Computed values

At the GGA-PBEsol level, Cd2Zr3O8 (space group C2/m) shows a lowest optical phonon frequency at Γ (imaginary shown as negative) of 88.42 cm^-1, an average electronic part of the relative permittivity of 4.566 and a mean long-wavelength refractive index of 2.137.

According to GGA-PBEsol, ordered BeZn1.5Cd0.5SeTe2 (space group C2, no. 5) (+2% axial strain along [100] at fixed cross-section) has a lowest optical phonon frequency at Γ (imaginary shown as negative) of 45.45 cm^-1.

At the r²SCAN level, ordered Sc0.25Ga0.5Al0.25N (space group Cmmm, no. 65) ((010) in-plane biaxial strain of +3%) (remark: doubtful: two programs disagree under PBEsol) shows a lowest optical phonon frequency at Γ (imaginary shown as negative) of 111.7 cm^-1.

According to r²SCAN, ZnRb2SiTe4 (space group I-42m, no. 121) has a lowest optical phonon frequency at Γ (imaginary shown as negative) of 45.22 cm^-1.

According to MACE-MPA-0 (machine-learned potential), NbZrTa2N4 (space group Pmm2) has a lowest optical phonon frequency at Γ (imaginary shown as negative) of 108.2 cm^-1.

At the PET-OMat-S (machine-learned potential) level, BaCu2O2 (space group I41/amd) (+3% shear strain between [100] and [001]) shows a lowest optical phonon frequency at Γ (imaginary shown as negative) of 46.63 cm^-1.

According to HSE, Al3Cu2Sr (space group P6/mmm, no. 191) has a lowest optical phonon frequency at Γ (imaginary shown as negative) of 103.0 cm^-1.

According to GGA-PBEsol, PbGe3 (space group Cmcm, no. 63) (remark: metallic, and in good metals electrons carry most of the heat; the lattice part leaves out scattering by electrons, so may be too high) has a lowest optical phonon frequency at Γ (imaginary shown as negative) of 29.87 cm^-1, an average κ_L at room temperature of 10.91 W/mK and an average κ_L at room temperature (isotopically pure) of 11.15 W/mK.

According to GGA-PBEsol, LuO2 (space group P-1) (on the lattice of LaO2) (remark: doubtful: a control may not isolate what it is meant to, or may not be quite as described) has a lowest optical phonon frequency at Γ (imaginary shown as negative) of -96.37 cm^-1.

According to r2SCAN+D3(BJ), ordered Sb2S1.5Se0.5Te (space group R3m, no. 160) has a lowest optical phonon frequency at Γ (imaginary shown as negative) of 12.89 cm^-1.

According to HSE06+D3(BJ), BiSbAlS4Br (space group Cm) (-2.4% biaxial strain in the (001) plane) has a lowest optical phonon frequency at Γ (imaginary shown as negative) of 59.60 cm^-1.

At the PET-OMAD-S (machine-learned potential) level, ordered MgSe0.5Te0.5 (space group P3m1, no. 156) (at 1.5 GPa) shows a lowest optical phonon frequency at Γ (imaginary shown as negative) of 35.84 cm^-1, an average κ_L at room temperature of 5.235 W/mK, a 300 K lattice thermal conductivity (LTC) transverse to the c axis of 5.435 W/mK, a c-axis phonon thermal conductivity κ_ph at room temperature of 4.836 W/mK and an average κ_L at room temperature (isotopically pure) of 5.382 W/mK.